Simulation summary

When InCr₃Tc₂Se₈ in R3̄m, #166 is calculated with r²SCAN, the net magnetization is 0.00 μ_B/atom.

When CoTe₂O₅ in Pnma, #62 is calculated with r²SCAN+U, the cell volume per atom is 14.7 Å^3/atom.